Simulation summary

Compound & Theory & Remark & HSE06 migration energy for three-dimensional vacancy-mediated O diffusion [eV] \\
\hline
LN-type SnZnO3 & HSE06 (on a learned potential's structures, which DFT didn't relax again where its forces were small, with any size correction from that potential's own relaxations, and in HSE06's lattice) & here with no correction for the supercell's size & 0.95 \\